Computed values

ZnPt3O6 (space group Cmmm) was studied in Boltzmann equation in r2SCAN+U, where its wave-like tunneling fraction of the lattice thermal conductivity at 300 K from the Boltzmann transport equation with r2SCAN+U equals 0.97 %, its lattice thermal conductivity anisotropy κ_max/κ_min at 300 K (r2SCAN+U, BTE) equals 1.68, its lowest directional κL at 300 K (r2SCAN+U, phonon BTE) equals 16.47 W m-1 K-1, its r2SCAN+U BTE mode-averaged phonon linewidth normalized by frequency at 300 K equals 1.32 % and its average κ_lat (r2SCAN+U, 300 K) equals 22.1 W m-1 K-1.